DFT (PBEsol) run on Ti2VSi2 in P4/mbm finished: unit-cell volume = 142.3 Å³, number of atoms in the cell = 10, volume per atom = 14.23 Å³